We ran r2SCAN+rVV10 on C24H32N4O6 (P-1, #2) and found that its me* is 3.90 mₑ.